[r²SCAN] Ga₃Ti₂Zn (Cmmm, orthorhombic): (1/ρ)(dρ/dT) at room temperature = 0.38 % per K, electrical resistivity at 77 K = 1.7 μΩ cm, 8 nm wire resistivity at room temperature along the best of three axes = 22 μΩ cm, current-weighted MFP at room temperature = 9.4 nm, Drude lifetime τD at room temperature = 16 fs, electronic part of the thermal conductivity at room temperature derived from the electrical resistivity via the W–F law = 49 W/m·K